Na2Cd3Te4 (#215) by WC -> unit cell volume (Z = 1) 303.6 Å³
Sc3WHf3N8 (#166) by PBEsol -> unit cell volume (hexagonal axes, 45 atoms) 524.0 Å³
InCu3O2 (R-3m) by MACE-MPA-0 (machine-learned potential) -> volume of the unit cell (hexagonal axes, Z = 3) 287.8 Å³
rock-salt NaBr (Fm-3m) by PBEsol+D3(BJ) -> cell volume (8 atoms) 195.3 Å³, volume per atom 24.42 Å³